Computed values

Within PBEsol, CoPt5Zn4 [No. 123] is found to have a unit cell volume (10 atoms) of 137.7 Å³ and a volume per atom of 13.77 Å³.
Within r2SCAN, Y2CoRu [Fm-3m] is found to have a unit cell volume of 315.0 Å³, a number of atoms in the cell of 16 and a volume per atom of 19.69 Å³.
ZrWCSi [R3m] was studied in MACE-MPA-0 (machine-learned potential), where its unit cell volume (hexagonal axes) equals 170.7 Å³, its number of atoms in the cell equals 12 and its volume per atom equals 14.23 Å³.
InK2Pt [No. 121] was studied in r2SCAN, where its unit cell volume equals 1093 Å³ and its number of formula units Z equals 8.